Cs<sub>2</sub>TeS<sub>4</sub> (C2/m, #12) | AFQMC on cohesion (against r²SCAN+rVV10) | correction by AFQMC to the cohesive energy: -0.10 eV per atom
BiMgO<sub>3</sub> (R3, #146) | AFQMC on cohesion (against r²SCAN) | correction by AFQMC to the cohesive energy: -0.02 eV per atom